GGA-PBEsol predicts that rock-salt CsBr (space group Fm-3m) has a unit-cell volume (8 atoms) of 371.9 Å³ and a volume per atom of 46.49 Å³.
r²SCAN+rVV10 gives monoclinic GeSi₂S₆ (space group C2/c) a unit cell volume (Z = 4) of 799.2 Å³.
MACE-MPA-0 (machine-learned potential) predicts that rhombohedral Al₃BiO₆ (space group R3) has a unit cell volume (hexagonal axes) of 309.5 Å³ and a number of atoms in the cell of 30.
SCAN+rVV10 predicts that TiPdIn (space group P63/mmc) has a unit cell volume of 101.3 Å³, a number of formula units Z of 2 and a volume per atom of 16.88 Å³.
GGA-PBEsol gives Hf2S (space group P63/mmc) a conventional cell volume of 113.1 Å³, a number of atoms in the cell of 6 and a volume per atom of 18.85 Å³.
GGA-PBEsol predicts that Zr3TiNb2Ge4 (space group Amm2) has a cell volume V of 349.9 Å³ and a number of atoms in the cell of 20.
GGA-PBEsol predicts that orthorhombic VMo₂NbO₈ (space group Pmmm) (remark: doubtful) has a cell volume V of 128.9 Å³ and a number of atoms in the cell of 12.
PET-OMat-S (machine-learned potential) predicts that monoclinic Ag₄AlGa₃Te₈ (space group Cm) has a cell volume (32 atoms) of 1026 Å³.